DFT results

WC predicts that ScMnRh2 in P4/mmm has a mL (most magnetic element) of 0.026 μB.